First-principles data

We ran r2SCAN+rVV10 on BiInBa<sub>2</sub>O (space group P2<sub>1</sub>/m) and found that its rms vibrational amplitude of Ba in the a direction at 298 K is 0.122 Å, its b-axis RMS displacement of Ba at 298 K is 0.107 Å, its √⟨u_c²⟩ of Ba at 298 K is 0.118 Å, its rms vibrational amplitude of In in the a direction at 298 K is 0.117 Å, its b-axis RMS displacement of In at 298 K is 0.116 Å and its √⟨u_c²⟩ of In at 298 K is 0.122 Å.
When Cr<sub>In</sub> in AlIn<sub>2</sub>As<sub>3</sub> (space group I-4m2) (in the growth limit that most favours this defect) is calculated with r2SCAN+rVV10 with HSE06 band edges, the defect formation energy ΔH<sub>D</sub>,q (q = +1, E<sub>F</sub> = E<sub>V</sub>) is 1.26 eV, the defect formation energy ΔH<sub>D</sub>,q (q = 0, E<sub>F</sub> = E<sub>V</sub>) is 1.31 eV, the defect formation energy ΔH<sub>D</sub>,q (q = -1, E<sub>F</sub> = E<sub>V</sub>) is 2.18 eV and the defect formation energy ΔH<sub>D</sub>,q (q = -2, E<sub>F</sub> = E<sub>V</sub>) is 3.81 eV.
We ran r²SCAN on VNpCdO<sub>6</sub> (space group C2/c) and found that its formation enthalpy is -2.54 eV/atom.
We ran r²SCAN on Sr2Au4InGe3 (space group P-4m2) and found that its mean Bader atomic volume of strontium is 19.1 Å3, its mean Bader atomic volume of gold is 26.0 Å3, its mean Bader atomic volume of indium is 21.0 Å3 and its mean Bader atomic volume of germanium is 19.8 Å3.
When In<sub>2</sub>FeSbO<sub>7</sub> (space group Imma) is calculated with r2SCAN+U, the Fe-site V<sub>zz</sub> is 6.29 ×10²¹ V/m², the asymmetry parameter of the electric field gradient at Fe is 0.23, the Sb-site V<sub>zz</sub> is 9.82 ×10²¹ V/m², the asymmetry parameter of the electric field gradient at Sb is 0.34, the magnitude of the Sb quadrupole coupling constant is 129 MHz and the highest-frequency Sb NQR line is 37.9 MHz.
When InDyBa<sub>3</sub>S<sub>6</sub> (space group R-3c) is calculated with r2SCAN+rVV10, the formation enthalpy is -2.15 eV/atom.
When K2CaH4 (space group I4/mmm) is calculated with r2SCAN+U ΔSCF, scaled to measurement, the estimated lowest 4f→5d absorption energy of Ce³⁺ is 2.08 eV.
When BaYMn2O5 (space group P4/mmm) is calculated with r2SCAN+U, the imaginary part of the interband dielectric function at 3 eV is 0.50 and the imaginary part of the interband dielectric function at 5 eV is 1.3.